First-principles data

Ca3SbBr2Cl [No. 123]; r2SCAN+D3(BJ); unit cell volume: 217.4 Å³; number of formula units Z: 1; volume per atom: 31.06 Å³
KI [Fm-3m]; r2SCAN+D4; unit cell volume: 351.4 Å³; number of formula units Z: 4; volume per atom: 43.92 Å³
InYAuAg [No. 216]; LDA; unit cell volume (Z = 4): 313.9 Å³
Sn3SiSe6O2 [C222]; r²SCAN; unit cell volume: 537.1 Å³; number of atoms in the cell: 24
GaAlTeO6 [No. 149]; r²SCAN; unit cell volume (9 atoms): 89.64 Å³; volume per atom: 9.960 Å³
Si2BP [No. 17]; r²SCAN; unit cell volume (8 atoms): 124.2 Å³
BaLaPt [No. 129]; LDA; unit cell volume: 191.5 Å³; number of formula units Z: 2; volume per atom: 31.92 Å³
Lu3Pb7 [No. 65]; HSE06; unit cell volume: 556.8 Å³; number of atoms in the cell: 20; volume per atom: 27.84 Å³
Sb2O5 [No. 15]; HSE06+D3; unit cell volume (28 atoms): 313.6 Å³
C15 MgZn2 [No. 227]; PBEsol; unit cell volume (24 atoms): 382.6 Å³
MgBe10C4N2 [No. 166]; r2SCANh; unit cell volume (hexagonal axes): 354.4 Å³; number of formula units Z: 3
IrCu [No. 166]; r²SCAN; unit cell volume (hexagonal axes, 6 atoms): 78.60 Å³
LiY7Cu16O32 [No. 3]; HSE06; unit cell volume: 603.7 Å³; number of atoms in the cell: 56
TlCrS2 [R-3m]; PET-OMat-S (machine-learned potential) (remark: not the ground state); unit cell volume (hexagonal axes, Z = 3): 268.4 Å³
WTiIr2O8 [No. 35]; PBEsol; unit cell volume (Z = 2): 260.2 Å³
InAl3Sb4 [R3m]; PBEsol; unit cell volume (hexagonal axes): 731.2 Å³; number of formula units Z: 3; volume per atom: 30.46 Å³
TaNbN2 [Pc]; PBEsol; unit cell volume: 85.22 Å³; number of formula units Z: 2; volume per atom: 10.65 Å³
AlCu [P4/nmm]; PBE; unit cell volume: 55.12 Å³; number of formula units Z: 2
Hf8Au2SiGeC4 [No. 44]; PBEsol; unit cell volume (32 atoms): 501.6 Å³
AuSn3 [No. 221]; PBE; unit cell volume: 100.2 Å³; number of atoms in the cell: 4; volume per atom: 25.05 Å³
MgLaNi2Bi2 [No. 164]; AM05; unit cell volume: 126.0 Å³; number of atoms in the cell: 6; volume per atom: 21.00 Å³
BiSbSeTe2 [No. 166]; r2SCAN+D3(BJ); unit cell volume (hexagonal axes, Z = 6): 957.5 Å³
SnGe2STe2 [No. 156]; PBE; unit cell volume (6 atoms): 165.1 Å³
RuWN [No. 74]; r²SCAN; unit cell volume: 140.4 Å³; number of atoms in the cell: 12
chalcopyrite MgSiP2 [No. 122]; LDA; unit cell volume: 324.3 Å³; number of atoms in the cell: 16; volume per atom: 20.27 Å³
ReSSe [No. 186]; PBE+D3(BJ); unit cell volume (6 atoms): 107.2 Å³; volume per atom: 17.87 Å³
Ca2Al2Se5 [No. 164]; HSE06+D3; unit cell volume: 234.0 Å³; number of formula units Z: 1
C3Sb4 [No. 215]; r2SCAN+rVV10; unit cell volume: 125.6 Å³; number of atoms in the cell: 7
Mg2STe [No. 156]; HSE06; unit cell volume: 222.6 Å³; number of formula units Z: 2
TaTi3V6W2 [R3m]; HSE06; unit cell volume (hexagonal axes, Z = 3): 544.9 Å³
SrZrO3 [No. 160]; LAK; unit cell volume (hexagonal axes): 219.3 Å³; number of atoms in the cell: 15
MnCoPt3Ni3 [No. 115]; PBE; unit cell volume: 105.5 Å³; number of formula units Z: 1; volume per atom: 13.18 Å³